Simulation summary

Compound & Space group & Functional & Net moment [μB/formula unit] \\
\hline
Hf2CdC & Cmcm & r²SCAN & 0.00 \\
thorium digermanide & Cmcm, No. 63 & r²SCAN & 0.00 \\